First-principles data

## SrO (strontium monoxide) [P63/mmc]
PBEsol results
unit cell volume (4 atoms): 66.60 Å³

## V3TiZr2N8 [Cm]
HSE06 results
unit cell volume: 273.4 Å³
number of formula units Z: 2

## SnAu3Pd [P3m1]
r²SCAN results
unit cell volume (5 atoms): 98.27 Å³

## C15 Co2Nb
PET-MAD-S 1.6 (machine-learned potential) results
unit cell volume: 296.6 Å³
number of atoms in the cell: 24

## SnCdCu2Te4 [Ama2]
SevenNet-l3i5 (machine-learned potential) results
unit cell volume (32 atoms): 990.8 Å³
volume per atom: 30.96 Å³

## Nb2TiTaC4 [P3m1]
HSEsol+SOC results
unit cell volume (8 atoms): 98.42 Å³
volume per atom: 12.30 Å³

## RbBiF4 [Pmmn]
r²SCAN results
unit cell volume (Z = 2): 218.0 Å³

## NbSiC2 [P-3m1]
rev-vdW-DF2 results
unit cell volume: 94.19 Å³
number of formula units Z: 2
volume per atom: 11.77 Å³

## Zn2CdSe3 [I-4m2]
PBEsol results
unit cell volume (Z = 2): 290.9 Å³
volume per atom: 24.24 Å³

## Ga2AlSbAs2 [Imm2]
PET-OMat-S (machine-learned potential) results
unit cell volume (12 atoms): 309.8 Å³

## ZnBa35O36 [P1]
r2SCAN0 results
unit cell volume: 1457 Å³
number of formula units Z: 1
volume per atom: 20.24 Å³

## AgNaSb2 [P212121]
HSE06 results
unit cell volume (16 atoms): 447.0 Å³

## GeCl2 (germanous chloride) [Pnma]
r2SCAN+rVV10 results
unit cell volume (Z = 4): 342.6 Å³

## orthorhombic CuSrO2
r²SCAN results
unit cell volume (16 atoms): 229.1 Å³

## Mn2Hg15O3 [C2/m]
r²SCAN results
unit cell volume: 882.4 Å³
number of atoms in the cell: 40

## CuScOS [R-3m]
r²SCAN results
unit cell volume (hexagonal axes): 326.5 Å³
number of atoms in the cell: 24